When FePd6Cu (P4/mmm) is calculated with PET-OMat-S (machine-learned potential), the minimum optical phonon frequency ω_min at the Γ point (imaginary modes negative) is 95.28 cm⁻¹.
We ran r2SCAN on orthorhombic K2Li2TiSe4 (C222) (+0.75% shear deformation between [100] and [001]) and found that its minimum optical phonon frequency ω_min at the Γ point (imaginary modes negative) is 30.45 cm⁻¹, its ε∞ (isotropic average) is 4.004 and its orientationally averaged refractive index in the long-wavelength limit is 2.001.
We ran r2SCAN on orthorhombic BaCaPt2O6 (Amm2) and found that its minimum optical phonon frequency ω_min at the Γ point (imaginary modes negative) is 90.60 cm⁻¹, its ε∞ (isotropic average) is 7.078 and its orientationally averaged refractive index in the long-wavelength limit is 2.660.
When monoclinic Ni4TeS3 (Pm) (under uniaxial strain of +1.5% in the [100] direction) is calculated with r2SCAN+rVV10, the minimum optical phonon frequency ω_min at the Γ point (imaginary modes negative) is 74.21 cm⁻¹.
When monoclinic MgZnPbSnS4 (P2/m) (under uniaxial strain of +2.4% in the [010] direction) is calculated with PBEsol, the minimum optical phonon frequency ω_min at the Γ point (imaginary modes negative) is 31.58 cm⁻¹.
When monoclinic CaGeBr4 (C2/m) (using the CaGeCl4 cell parameters) is calculated with vdW-DF2, the minimum optical phonon frequency ω_min at the Γ point (imaginary modes negative) is 39.15 cm⁻¹.
We ran LDA on tetragonal AgHf2Ti (P4/mmm) and found that its minimum optical phonon frequency ω_min at the Γ point (imaginary modes negative) is 92.56 cm⁻¹.
We ran HSE12 on rhombohedral CsNbO3 (cesium metaniobate) (R3m) (using the TlNbO3 cell parameters) and found that its minimum optical phonon frequency ω_min at the Γ point (imaginary modes negative) is 176.4 cm⁻¹.
When tetragonal Zr2SiAsTe2 (P-4m2) (using the Zr2GeAsTe2 cell parameters) is calculated with HSE06+D3(BJ), the minimum optical phonon frequency ω_min at the Γ point (imaginary modes negative) is 106.5 cm⁻¹.
We ran r2SCAN on rhombohedral KLaSTe (R3m) and found that its minimum optical phonon frequency ω_min at the Γ point (imaginary modes negative) is 89.52 cm⁻¹, its orientation-averaged phonon thermal conductivity at 300 K is 2.254 W m⁻¹ K⁻¹, its κL perpendicular to c at 300 K is 2.813 W m⁻¹ K⁻¹, its κL along the c axis at 300 K is 1.134 W m⁻¹ K⁻¹ and its directionally averaged lattice thermal conductivity at 300 K without isotope scattering is 2.280 W m⁻¹ K⁻¹.
When rhombohedral ZnCrF6 (R-3) (under uniaxial strain of +1.2% in the [0001] direction) is calculated with HISS, the minimum optical phonon frequency ω_min at the Γ point (imaginary modes negative) is 91.31 cm⁻¹.
We ran HSE06 on Pt2CuGa (Pmmm) and found that its minimum optical phonon frequency ω_min at the Γ point (imaginary modes negative) is 79.36 cm⁻¹.
When Y6Pd2LiAg3 (I4mm) is calculated with MACE-MPA-0 (machine-learned potential), the minimum optical phonon frequency ω_min at the Γ point (imaginary modes negative) is 46.97 cm⁻¹.
We ran SevenNet-0 (machine-learned potential) on tetragonal Ta3Cu2 (I4/mmm) and found that its minimum optical phonon frequency ω_min at the Γ point (imaginary modes negative) is 69.52 cm⁻¹.
When monoclinic ZrS2Br2 (C2/m) is calculated with rVV10, the minimum optical phonon frequency ω_min at the Γ point (imaginary modes negative) is 60.77 cm⁻¹.
When CrGa2S4 (P-3m1) (-1.5% biaxial strain in the (0001) plane) is calculated with rVV10, the minimum optical phonon frequency ω_min at the Γ point (imaginary modes negative) is 43.29 cm⁻¹.